[r2SCAN (on a learned potential's structures, which DFT didn't relax again where its forces were small, with any size correction from that potential's own relaxations)] scheelite-type LuVO4 in I41/a, ion: Cu, by: interstitial, directions: 1: diffusion barrier of interstitial copper along the most favourable path = 1.35 eV
[r2SCAN (on a learned potential's structures, which DFT didn't relax again where its forces were small, with any size correction from that potential's own relaxations)] Ti8O13 in R-3 (remark: here with no correction for the supercell's size): diffusion barrier of interstitial copper along the most favourable path = 0.716 eV